DFT results

PBE0 predicts that the La_{Al}–Ge_{Al} center in α-aluminum(III) oxide (R-3c) has a transition level above valence band (+3/+2) of 0.44 eV, a transition level above valence band (+2/+1) of 0.84 eV and a transition level above valence band (+1/-1) of 6.01 eV.

DFT (r2SCAN) predicts that Fe6Si (R-3m) has a formation energy of -0.14 eV per atom.